First-principles data

crystal; space group; theory; result
Co₄MnFe₃; Im3̄m; MEAM (force field); "unit cell volume 185.5 Å³; number of formula units Z 2"
Mn₅GeSi₂; Cmcm; r2SCAN meta-GGA; "cell volume V 417.6 Å³; number of atoms in the cell 32"